First-principles data

DFT-r2SCAN gives FeIrPtRh in #47 a modulus of elasticity in shear of 141 GPa, a modulus of elasticity of 361 GPa, a negative ratio of transverse to axial strain of 0.28, a volumetric mass density of 16.3 g/cm³, a bulk modulus of 269 GPa and an elastic anisotropy index Aᵁ of 0.53.